Computed values

Calculations on TaVC2 (space group P4/mmm) with PET-OMAD-S (machine-learned potential) yield a cell volume V of 39.96 Å³ and a number of atoms in the cell of 4.
Calculations on tetragonal KN<sub>3</sub> with DFT (PBEsol) yield a cell volume V (Z = 4) of 259.1 Å³ and a volume per atom of 16.19 Å³.